Compound	Space group	System	Method	Strain normal to the (0001) plane [%]
MnS2 (manganese disulphide)	P-3m1	+1.2% (0001) biaxial strain	rev-vdW-DF2	-1.087
Al6As5Sb	P3m1	+1.5% (0001) biaxial strain	DFT (r2SCAN)	-0.703